Computed values

orthorhombic Au1 Sb2 Se1 in Pmmm; r²SCAN; formation enthalpy -0.05 eV atom⁻¹
cubic B1 Ir6 Ti2 in Fm$\bar{3}$m; PBEsol; formation enthalpy -0.70 eV atom⁻¹
Ta2NbIr in Ama2; r²SCAN; formation enthalpy -0.53 eV atom⁻¹
monoclinic Cs1 Te2 V1 in C2/c; HSE06; formation enthalpy -0.92 eV atom⁻¹
trigonal Ge1 Mg2 O4 in P$\bar{3}$m1; r²SCAN; formation enthalpy -2.54 eV atom⁻¹
monoclinic Br1 Ca2 N2 in C2/c; BLYP (remark: doubtful: it includes the strain energy of another functional's geometry); formation enthalpy -1.40 eV atom⁻¹
Fr2OsO2F4 in C2/m; r²SCAN; formation enthalpy -2.22 eV atom⁻¹
tetragonal In1 Mg2 Rh4 Zr1 in P4/mmm; HSE06 (remark: doubtful: it includes the strain energy of another functional's geometry); formation enthalpy -0.92 eV atom⁻¹